First-principles data

Within r2SCAN meta-GGA, Nb4MnRh5 (space group P4/mmm) is found to have a magnetic moment of 0.00 μB/atom.
Within HSE06 hybrid DFT, Cu2Ag7 (space group P-31m) is found to have an E_f of 0.05 eV per atom.
Ca3Zn4ON4 (space group R-3m) was studied in r2SCAN meta-GGA, where its density equals 5.02 g/cm³, its energy above the lowest-energy combination of other phases equals 2 meV atom⁻¹ and its crystal binding energy relative to isolated atoms equals 3.83 eV per atom.
YAl6 (space group P4/nbm) was studied in r2SCAN meta-GGA, where its spectral width of the hyperbolic regime equals 0.00 eV and its average interband dielectric loss factor ε″ over the 800–2500 nm band equals 58.
Within r2SCAN+rVV10, BaLa2Te4 (space group Cmcm) is found to have a bulk modulus K of 39 GPa.
La3CoBi (space group I4/mcm) was studied in r2SCAN+rVV10, where its volume-normalised absorption cross-section of a small spherical particle in water over 400–700 nm equals 12 μm²/μm³ and its volume-normalised absorption cross-section of a small spherical particle in water over 700–1350 nm equals 6.8 μm²/μm³.
Within r2SCAN+U, Sr4MnRuO8 (space group Cmmm) (remark: without LO-TO splitting) is found to have a highest-frequency Γ mode without LO–TO splitting of 762 cm-1.
Cu (100) [Fm-3m] covered by LaMg (100) [Pm-3m] was studied in r2SCAN+rVV10, where its work per unit area to separate the interface into two free surfaces equals 2.31 J/m2, its minimum distance across the interface d_min equals 2.78 angstrom and its contact potential difference Φ(LaMg) − Φ(Cu) equals -2.08 eV.
Within DD-RSH-CAM, Be2SnGeP4 (space group I-4) (under biaxial strain of -0.5% in the (001) plane) is found to have a computed direct gap Eg,dir of 1.818 eV.
Within r2SCAN+rVV10 shifted to the HSE06 gap, C2H8N5O3P (space group P21/c) is found to have a n(0) of 1.63, an electronic contribution to the dielectric constant of 2.66, a refractive index n (λ = 589 nm) of 1.65, a long-wavelength Δn of 0.248, a birefringence at 589 nm of 0.264 and an Abbe number (νd) of 44.
Within phonons at Γ and the response to a field (r2SCAN+rVV10), BaIn4Se7 (space group Pmn21) is found to have an AMSET input static dielectric constant ε0 of 14.9 and an effective polar phonon energy of 14 meV.
Within r2SCAN meta-GGA, the Ca3Cu4Al2 (20-1) surface (space group C2/m) (top layer a half layer of Ca, then Ca and Cu) is found to have an isotropic part of the surface stress tensor (positive for tension) of 0.6 N/m.